crystal	space group	case	method	remark	result
inverse perovskite Sr₃GeO	Pnma	arsenic incorporated on the germanium sublattice (AsGe), at the chemical potential limit most favorable to the defect	r²SCAN+rVV10 with HSE06 band edges	further charges may be stable	E_f(q = 0, EF = E_VBM) 0.54 eV
TlRe₃Se₄Cl₂	P1̄	vacant rhenium site (VRe), Wyckoff 2i, x = 0.28, y = 0.42, z = 0.02, growth conditions giving the defect its lowest formation energy	r²SCAN+rVV10 with HSE06 band edges	-	E_f(q = -1, EF = E_VBM) 3.77 eV; E_f(q = -2, EF = E_VBM) 5.37 eV; E_f(q = -3, EF = E_VBM) 7.49 eV
SrCaSe2	P4/nmm	Sr on Ca's site, in the growth that favours it most	r²SCAN+rVV10 with HSE06 band edges	-	E_f(q = 0, EF = E_VBM) -0.03 eV
Ba3(BO3)As	P63/mmc	F on O's site, in the growth that favours it most	r²SCAN with HSE06 band edges	-	E_f(q = -1, EF = E_VBM) 4.17 eV
pyrophyllite dehydroxylate (Al₂Si₄O₁₁)	-	phosphorus incorporated on the silicon sublattice (PSi), Wyckoff 2i, x = 0.23, y = 0.51, z = 0.7, growth conditions giving the defect its lowest formation energy	r²SCAN+rVV10 with HSE06 band edges	-	E_f(q = +1, EF = E_VBM) -1.76 eV; E_f(q = 0, EF = E_VBM) 3.00 eV; E_f(q = -1, EF = E_VBM) 7.24 eV
magnesium sesquicarbide	C2/m	vacant magnesium site (VMg), at the chemical potential limit most favorable to the defect	r²SCAN with HSE06 band edges	further charges may be stable	E_f(q = -2, EF = E_VBM) 4.40 eV
pyrochlore bismuth platinate	-	nitrogen incorporated on the oxygen sublattice (NO), 48f site at (0.42, 0.12, 0.12), in equilibrium with the host's decomposition products	r²SCAN with HSE06 band edges	-	E_f(q = 0, EF = E_VBM) 3.49 eV; E_f(q = -1, EF = E_VBM) 3.75 eV
InGeO₃	P3̄1m	interstitial hydrogen atom (Hᵢ), at the chemical potential limit most favorable to the defect	r²SCAN with HSE06 band edges	-	E_f(q = +1, EF = E_VBM) -1.22 eV; E_f(q = 0, EF = E_VBM) 1.47 eV
SrSnSi₃O₉	P6̄c2	nitrogen incorporated on the oxygen sublattice (NO), lattice site 6k, frac. coords. 0.42 0.29 0.25, growth environment most conducive to this defect	r²SCAN with HSE06 band edges	further charges may be stable	E_f(q = 0, EF = E_VBM) 3.24 eV; E_f(q = -1, EF = E_VBM) 6.02 eV
Zn₂TeSe	P4̄m2	selenium interstitial (Seᵢ), at the chemical potential limit most favorable to the defect	r²SCAN+rVV10 with HSE06 band edges	further charges may be stable	E_f(q = 0, EF = E_VBM) 2.15 eV; E_f(q = -1, EF = E_VBM) 4.46 eV; E_f(q = -2, EF = E_VBM) 6.41 eV
Ag2InGaTe2Se2	C2	Te vacancy, in the growth that favours it most	r²SCAN+rVV10 with HSE06 band edges	further charges may be stable	E_f(q = +2, EF = E_VBM) 1.35 eV; E_f(q = +1, EF = E_VBM) 2.15 eV; E_f(q = 0, EF = E_VBM) 1.89 eV
Cu2HgSiTe2S2	C2	Eu on Hg's site, in the growth that favours it most	r²SCAN with HSE06 band edges	-	E_f(q = +1, EF = E_VBM) 0.83 eV; E_f(q = 0, EF = E_VBM) 0.70 eV; E_f(q = -1, EF = E_VBM) 2.36 eV
MgHg₃Te₄	P4̄3m	vacant mercury site (VHg), at the chemical potential limit most favorable to the defect	r²SCAN+rVV10 with HSE06 band edges	further charges may be stable	E_f(q = +2, EF = E_VBM) 1.53 eV; E_f(q = 0, EF = E_VBM) 1.58 eV; E_f(q = -2, EF = E_VBM) 2.07 eV
Hg2Ge2AsP3	C2	P vacancy, site 4c at 0.25 0.24 0.28, in the growth that favours it most	r²SCAN with HSE06 band edges	further charges may be stable	E_f(q = 0, EF = E_VBM) 1.68 eV; E_f(q = -1, EF = E_VBM) 1.82 eV; E_f(q = -2, EF = E_VBM) 2.82 eV
Sr₆TiO₈	Fm3̄m	fluorine incorporated on the oxygen sublattice (FO), 24e site, x = 0.2, y = 0, z = 0, in the growth limit that most favours the defect	r²SCAN with HSE06 band edges	further charges may be stable; Its formation energy is below zero at every Fermi level, so either the crystal takes up this defect in bulk, or a competing phase that would limit it isn't listed	E_f(q = +1, EF = E_VBM) -3.85 eV; E_f(q = 0, EF = E_VBM) -0.15 eV
hafnium titanate	P1̄	vacant titanium site (VTi), at the chemical potential limit most favorable to the defect	r²SCAN with HSE06 band edges	-	E_f(q = +1, EF = E_VBM) 5.29 eV; E_f(q = -1, EF = E_VBM) 8.21 eV; E_f(q = -2, EF = E_VBM) 10.11 eV; E_f(q = -3, EF = E_VBM) 12.41 eV; E_f(q = -4, EF = E_VBM) 14.40 eV
luzonite-type InGa₃P₄	-	nickel incorporated on the gallium sublattice (NiGa), at the chemical potential limit most favorable to the defect	r²SCAN with HSE06 band edges	-	E_f(q = +2, EF = E_VBM) 2.33 eV; E_f(q = +1, EF = E_VBM) 1.96 eV; E_f(q = 0, EF = E_VBM) 1.86 eV; E_f(q = -1, EF = E_VBM) 2.35 eV; E_f(q = -2, EF = E_VBM) 3.87 eV; E_f(q = -3, EF = E_VBM) 5.99 eV
In₆TeO₁₂	R3̄	tellurium interstitial (Teᵢ), at the chemical potential limit most favorable to the defect	r²SCAN with HSE06 band edges	further charges may be stable	E_f(q = +2, EF = E_VBM) 1.59 eV
MgHg2Te3	Cc	Hg vacancy, site 4a at 0.0 0.42 1.0, in the growth that favours it most	r²SCAN+rVV10 with HSE06 band edges	further charges may be stable	E_f(q = +2, EF = E_VBM) 1.56 eV; E_f(q = 0, EF = E_VBM) 1.61 eV; E_f(q = -2, EF = E_VBM) 2.30 eV
Sr₃Al₂P₄	C2/c	cobalt incorporated on the aluminum sublattice (CoAl), at the chemical potential limit most favorable to the defect	r²SCAN with HSE06 band edges	-	E_f(q = -3, EF = E_VBM) 6.21 eV
BiScTe₃	R3m	tellurium interstitial (Teᵢ), at the chemical potential limit most favorable to the defect	r²SCAN+rVV10 with HSE06 band edges	further charges may be stable	E_f(q = +4, EF = E_VBM) 2.47 eV; E_f(q = +3, EF = E_VBM) 2.04 eV; E_f(q = +2, EF = E_VBM) 1.69 eV; E_f(q = +1, EF = E_VBM) 1.83 eV; E_f(q = 0, EF = E_VBM) 2.15 eV; E_f(q = -2, EF = E_VBM) 3.38 eV
pyrochlore lanthanum hafnate	-	zirconium incorporated on the lanthanum sublattice (ZrLa), at the chemical potential limit most favorable to the defect	r²SCAN with HSE06 band edges	-	E_f(q = +1, EF = E_VBM) -3.43 eV; E_f(q = 0, EF = E_VBM) 1.43 eV; E_f(q = -2, EF = E_VBM) 11.49 eV; E_f(q = -3, EF = E_VBM) 16.85 eV
anatase (titanium dioxide)	-	gallium incorporated on the titanium sublattice (GaTi), at the chemical potential limit most favorable to the defect	r²SCAN with HSE06 band edges	-	E_f(q = +3, EF = E_VBM) -0.49 eV; E_f(q = +2, EF = E_VBM) 0.18 eV; E_f(q = -1, EF = E_VBM) 2.83 eV
Si2(CN2)N2	Aea2	Cr on C's site, in equilibrium with the phases into which the crystal would decompose	r²SCAN with HSE06 band edges	-	E_f(q = -4, EF = E_VBM) 23.09 eV
AgCd₂AlTe₄	I4̄2m	vacant silver site (VAg), at the chemical potential limit most favorable to the defect	r²SCAN+rVV10 with HSE06 band edges	-	E_f(q = 0, EF = E_VBM) 0.92 eV; E_f(q = -1, EF = E_VBM) 0.97 eV
high-pressure clinoenstatite (magnesium metasilicate)	C2/c	aluminum incorporated on the magnesium sublattice (AlMg), 4e site, x = 0, y = 0.1, z = 0.25, in the growth limit that most favours the defect	r²SCAN with HSE06 band edges	-	E_f(q = +1, EF = E_VBM) -3.65 eV
Cu₂MgSiSe₃S	Cm	aluminum incorporated on the magnesium sublattice (AlMg), at the chemical potential limit most favorable to the defect	r²SCAN with HSE06 band edges	-	E_f(q = +1, EF = E_VBM) -0.12 eV; E_f(q = -1, EF = E_VBM) 4.00 eV; E_f(q = -2, EF = E_VBM) 6.70 eV; E_f(q = -3, EF = E_VBM) 9.41 eV
Cu₂HgO₄	I4₁/a	interstitial hydrogen atom (Hᵢ), reservoirs: phases into which the host would decompose	r²SCAN with HSE06 band edges	further charges may be stable	E_f(q = +1, EF = E_VBM) -0.26 eV
Mg₂NbN₃	C2/c	nitrogen interstitial (Nᵢ), at the chemical potential limit most favorable to the defect	r²SCAN with HSE06 band edges	-	E_f(q = -1, EF = E_VBM) 5.34 eV; E_f(q = -2, EF = E_VBM) 8.58 eV; E_f(q = -3, EF = E_VBM) 10.68 eV
In₇AlAs₈	F4̄3m	arsenic-on-aluminum antisite defect (AsAl), at the chemical potential limit most favorable to the defect	r²SCAN+rVV10 with HSE06 band edges	further charges may be stable	E_f(q = +2, EF = E_VBM) 0.69 eV; E_f(q = +1, EF = E_VBM) 0.76 eV; E_f(q = 0, EF = E_VBM) 1.15 eV
CaAg₂SiSe₄	I222	vacant calcium site (VCa), at the chemical potential limit most favorable to the defect	r²SCAN+rVV10 with HSE06 band edges	Its formation energy is below zero at every Fermi level, so either the crystal takes up this defect in bulk, or a competing phase that would limit it isn't listed	E_f(q = 0, EF = E_VBM) -0.96 eV; E_f(q = -1, EF = E_VBM) -0.94 eV; E_f(q = -2, EF = E_VBM) -0.86 eV
Cs₅BiMo₄O₁₆	C2/c	molybdenum-on-bismuth antisite defect (MoBi), at the chemical potential limit most favorable to the defect	r²SCAN with HSE06 band edges	-	E_f(q = +3, EF = E_VBM) -4.94 eV; E_f(q = +2, EF = E_VBM) -3.80 eV; E_f(q = +1, EF = E_VBM) -1.89 eV; E_f(q = 0, EF = E_VBM) 0.84 eV